Simulation summary

SevenNet-0 (machine-learned potential) run on LiAgPbSnS2Se2 in P1, no. 1 finished: E_form = -0.54 eV per atom
r2SCAN run on Ta3AgSi in Pc, no. 7 finished: E_form = -0.27 eV per atom
MS0 run on Ba2CaSe2F2 in P-4m2, no. 115 finished: E_form = -2.89 eV per atom
LDA run on C6H3F3 in C2/c (remark: doubtful: it includes the strain energy of another functional's geometry) finished: E_form = -0.44 eV per atom
r2SCAN run on ScZrN in P3m1, no. 156 finished: E_form = -1.44 eV per atom
LDA run on ScInPbBr6 in P312, no. 149 finished: E_form = -1.47 eV per atom
r²SCAN+U run on erbium cobaltite in Pnma, no. 62 finished: E_form = -2.65 eV per atom
r2SCAN run on Mg2PdAg in Fm-3m, no. 225 finished: E_form = -0.46 eV per atom
r2SCAN run on Rh4Si3Sb in Pm, no. 6 finished: E_form = -0.71 eV per atom
r2SCAN run on AgCo3Al4 in P4/mmm, no. 123 finished: E_form = -0.42 eV per atom
r2SCAN run on Mg8RhGe2 in C2/m, no. 12 finished: E_form = -0.24 eV per atom
PBEsol run on BaHfSbP in Cm, no. 8 finished: E_form = -0.93 eV per atom
PET-OMat-S (machine-learned potential) run on Hf4Mo3 in C2/m finished: E_form = -0.03 eV per atom
r²SCAN+rVV10 run on TiSn3O5 in P21/m finished: E_form = -2.05 eV per atom
r2SCAN run on ErYAl2O6 in Pmc2_1, no. 26 finished: E_form = -3.66 eV per atom
r²SCAN+U run on LaTixGa1−xO3 (x = 0.5) in Pnma, no. 62, statistically disordered mixed crystal finished: E_form = -3.31 eV per atom
PBEsol run on AuGa in Pnma, no. 62 finished: E_form = -0.25 eV per atom
r2SCAN run on BaCuGa2 in Cmcm finished: E_form = -0.41 eV per atom
r2SCAN run on Th3As2N2 in C2/m finished: E_form = -1.80 eV per atom
LDA run on RuNi5Sn2 in I4/mmm (remark: doubtful) finished: E_form = -0.11 eV per atom
LDA run on Rh2In3 in P-3m1, no. 164 (remark: doubtful: it includes the strain energy of another functional's geometry) finished: E_form = -0.35 eV per atom
r2SCAN run on FrPdIO6 in P312, no. 149 finished: E_form = -0.70 eV per atom
r²SCAN+rVV10 run on Sn(S1−xOx)2 (x = 0.372) in P-3m1, no. 164, statistically disordered mixed crystal (remark: The cell didn't keep the structure that is given, since its atoms lie 0.36 Å (rms) from their sites, so its values are those of a distorted form) finished: E_form = -0.91 eV per atom
r2SCAN run on LaIrPtSn2 in P4/nmm, no. 129 finished: E_form = -0.82 eV per atom
r2SCAN run on Bi4MgO9 in P2/c, no. 13 finished: E_form = -1.30 eV per atom
SCAN run on Mg4AuTl in I422, no. 97 finished: E_form = -0.32 eV per atom
PBEsol run on Cu2In3Sn in Cmmm, no. 65 finished: E_form = 0.19 eV per atom
r2SCAN run on Hf4Fe4Ge7 in I4/mmm finished: E_form = -0.43 eV per atom
r²SCAN+rVV10 run on Na2BaAg2Sb2 in R-3m, no. 166 finished: E_form = -0.63 eV per atom
r2SCAN run on CsKCrO4 in P2_1/m, no. 11 finished: E_form = -2.14 eV per atom
r²SCAN+U run on CuSc2NpO8 in C2/m, no. 12 finished: E_form = -2.72 eV per atom
r2SCAN run on KLiRhF6 in P312, no. 149 finished: E_form = -2.42 eV per atom